{"formula": "Li2Ta4O11", "sg": "R-3c", "case": "holes", "xc": "HSE06 with spin–orbit coupling", "peak τ-scaled power factor σS²/τ at room temperature [×10¹⁰ W/(m K² s)]": 6.8, "peak τ-scaled power factor σS²/τ at 600 K [×10¹⁰ W/(m K² s)]": 17, "peak τ-scaled power factor σS²/τ at 900 K [×10¹⁰ W/(m K² s)]": 21}
{"formula": "vacancy-ordered double perovskite SnCs2Cl6", "sg": "Fm-3m, no. 225", "case": "electrons", "xc": "HSE06 with spin–orbit coupling", "peak τ-scaled power factor σS²/τ at room temperature [×10¹⁰ W/(m K² s)]": 2.9, "peak τ-scaled power factor σS²/τ at 600 K [×10¹⁰ W/(m K² s)]": 7.9, "peak τ-scaled power factor σS²/τ at 900 K [×10¹⁰ W/(m K² s)]": 13}
{"formula": "BiLuO3", "sg": "Pnma, no. 62", "case": "electrons", "xc": "r2SCAN with spin–orbit coupling", "peak τ-scaled power factor σS²/τ at room temperature [×10¹⁰ W/(m K² s)]": 16, "peak τ-scaled power factor σS²/τ at 600 K [×10¹⁰ W/(m K² s)]": 30, "peak τ-scaled power factor σS²/τ at 900 K [×10¹⁰ W/(m K² s)]": 36}
{"formula": "PbSe", "sg": "Cmcm, no. 63", "case": "holes", "xc": "HSE06 with spin–orbit coupling", "peak τ-scaled power factor σS²/τ at room temperature [×10¹⁰ W/(m K² s)]": 19, "peak τ-scaled power factor σS²/τ at 600 K [×10¹⁰ W/(m K² s)]": 48, "peak τ-scaled power factor σS²/τ at 900 K [×10¹⁰ W/(m K² s)]": 92}
{"formula": "wurtzstannite CdCu2GeS4", "case": "holes", "xc": "HSE06 with spin–orbit coupling", "peak τ-scaled power factor σS²/τ at room temperature [×10¹⁰ W/(m K² s)]": 10, "peak τ-scaled power factor σS²/τ at 600 K [×10¹⁰ W/(m K² s)]": 30, "peak τ-scaled power factor σS²/τ at 900 K [×10¹⁰ W/(m K² s)]": 48}
{"formula": "Ta2O5", "sg": "Pmma, no. 51", "case": "electrons", "xc": "HSE06 with spin–orbit coupling", "peak τ-scaled power factor σS²/τ at room temperature [×10¹⁰ W/(m K² s)]": 7.2, "peak τ-scaled power factor σS²/τ at 600 K [×10¹⁰ W/(m K² s)]": 23, "peak τ-scaled power factor σS²/τ at 900 K [×10¹⁰ W/(m K² s)]": 43}
{"formula": "MgTa2S4", "sg": "Imm2", "case": "holes", "xc": "r2SCAN with spin–orbit coupling", "remark": "The undoped crystal's own electrons and holes change the coefficient by 10 μV/K or more up to 10¹⁸ per cm³ at 300 K, up to 10¹⁹ at 600 K and up to 10²⁰ at 900 K, and the second set's often at heavier doping and lower temperature too. Those values, of which some even have their sign reversed, hang on the gap, and on giving electrons and holes the same relaxation time. r2SCAN usually makes a gap too narrow. HSE06 gives these bands a gap of 0.48 eV", "peak τ-scaled power factor σS²/τ at room temperature [×10¹⁰ W/(m K² s)]": 4.4, "peak τ-scaled power factor σS²/τ at 600 K [×10¹⁰ W/(m K² s)]": 16, "peak τ-scaled power factor σS²/τ at 900 K [×10¹⁰ W/(m K² s)]": 32}
{"formula": "YBiS3", "sg": "P21/m", "case": "holes", "xc": "r2SCAN with spin–orbit coupling", "peak τ-scaled power factor σS²/τ at room temperature [×10¹⁰ W/(m K² s)]": 4.4, "peak τ-scaled power factor σS²/τ at 600 K [×10¹⁰ W/(m K² s)]": 10, "peak τ-scaled power factor σS²/τ at 900 K [×10¹⁰ W/(m K² s)]": 17}
{"formula": "InCdAgS3", "sg": "Cm, no. 8", "case": "holes", "xc": "HSE06 with spin–orbit coupling", "peak τ-scaled power factor σS²/τ at room temperature [×10¹⁰ W/(m K² s)]": 12, "peak τ-scaled power factor σS²/τ at 600 K [×10¹⁰ W/(m K² s)]": 23, "peak τ-scaled power factor σS²/τ at 900 K [×10¹⁰ W/(m K² s)]": 32}
{"formula": "Ir3Ge7", "sg": "Im-3m", "case": "holes", "xc": "r2SCAN with spin–orbit coupling", "remark": "The undoped crystal's own electrons and holes change the coefficient by 10 μV/K or more up to 10²¹ per cm³ at 300 K, up to 10²¹ at 600 K and up to 10²¹ at 900 K, and the second set's often at heavier doping and lower temperature too. Those values hang on the overlap, and on giving electrons and holes the same relaxation time. HSE06 gives these bands no gap", "peak τ-scaled power factor σS²/τ at room temperature [×10¹⁰ W/(m K² s)]": 7.3, "peak τ-scaled power factor σS²/τ at 600 K [×10¹⁰ W/(m K² s)]": 12, "peak τ-scaled power factor σS²/τ at 900 K [×10¹⁰ W/(m K² s)]": 12}
{"formula": "Ti2O9P2", "sg": "P-1, no. 2", "case": "electrons", "xc": "r2SCAN with spin–orbit coupling", "remark": "The electrons are so heavy that they may hop rather than move in bands, which the calculation assumes", "peak τ-scaled power factor σS²/τ at room temperature [×10¹⁰ W/(m K² s)]": 3.5, "peak τ-scaled power factor σS²/τ at 600 K [×10¹⁰ W/(m K² s)]": 5.5, "peak τ-scaled power factor σS²/τ at 900 K [×10¹⁰ W/(m K² s)]": 5.8}
{"formula": "In2Te5", "sg": "C2/m, no. 12", "case": "holes", "xc": "r2SCAN with spin–orbit coupling", "remark": "The undoped crystal's own electrons and holes change the coefficient by 10 μV/K or more up to 10¹⁹ per cm³ at 900 K, and the second set's often at heavier doping and lower temperature too. Those values hang on the gap, and on giving electrons and holes the same relaxation time. r2SCAN usually makes a gap too narrow", "peak τ-scaled power factor σS²/τ at room temperature [×10¹⁰ W/(m K² s)]": 14, "peak τ-scaled power factor σS²/τ at 600 K [×10¹⁰ W/(m K² s)]": 31, "peak τ-scaled power factor σS²/τ at 900 K [×10¹⁰ W/(m K² s)]": 45}
{"formula": "BiYO4", "sg": "P2/c, no. 13", "case": "electrons", "xc": "HSE06 with spin–orbit coupling", "peak τ-scaled power factor σS²/τ at room temperature [×10¹⁰ W/(m K² s)]": 2.7, "peak τ-scaled power factor σS²/τ at 600 K [×10¹⁰ W/(m K² s)]": 7.3, "peak τ-scaled power factor σS²/τ at 900 K [×10¹⁰ W/(m K² s)]": 13}
{"formula": "Bi4As2S3", "sg": "P-3m1, no. 164", "case": "holes", "xc": "HSE06 with spin–orbit coupling", "peak τ-scaled power factor σS²/τ at room temperature [×10¹⁰ W/(m K² s)]": 16}
{"formula": "Sn2Ru3Ta2", "sg": "R3m, no. 160", "case": "holes", "xc": "r2SCAN with spin–orbit coupling", "remark": "The undoped crystal's own electrons and holes change the coefficient by 10 μV/K or more up to 10¹⁹ per cm³ at 600 K and up to 10¹⁹ at 900 K, and the second set's often at heavier doping and lower temperature too. Those values hang on the gap, and on giving electrons and holes the same relaxation time. HSE06 gives these bands a gap of 0.84 eV", "peak τ-scaled power factor σS²/τ at room temperature [×10¹⁰ W/(m K² s)]": 14, "peak τ-scaled power factor σS²/τ at 600 K [×10¹⁰ W/(m K² s)]": 35, "peak τ-scaled power factor σS²/τ at 900 K [×10¹⁰ W/(m K² s)]": 56}
{"formula": "ZnCaAsF", "sg": "P4/nmm, no. 129", "case": "electrons", "xc": "r2SCAN with spin–orbit coupling", "(PF/τ)_max (300 K, abs(S) ≥ 100 μV/K) [×10¹⁰ W/(m K² s)]": 3.6, "(PF/τ)_max (600 K, abs(S) ≥ 100 μV/K) [×10¹⁰ W/(m K² s)]": 14, "(PF/τ)_max (900 K, abs(S) ≥ 100 μV/K) [×10¹⁰ W/(m K² s)]": 49}